DFT results

* ZnFe2O4 [I41/amd]: DFT-r2SCAN total spin moment per formula unit 0.00 μB
* Cu2NiSiO4 [P2/m]: AM05+U (remark: other calculations of this phase find no net moment) total spin moment per formula unit 2.0 μB
* AlPd5Li2I4 [I4/mmm]: r2SCAN+rVV10 total spin moment per formula unit 0.00 μB
* Os3RuMn [Pmma]: DFT-r2SCAN total spin moment per formula unit 0.00 μB
* CrV4N5 [I4/m]: DFT-PBEsol (remark: another spin order may be lower) total spin moment per formula unit 0.64 μB
* Sn2Pt15Hf3 [P4/mmm]: DFT-PBE total spin moment per formula unit 0.00 μB
* MnCdCs2Br6 [R-3m]: r2SCAN+U+rVV10 total spin moment per formula unit 0.00 μB
* Ni6RhMn [Fmmm]: DFT-PBEsol (remark: another spin order may be lower) total spin moment per formula unit 7.41 μB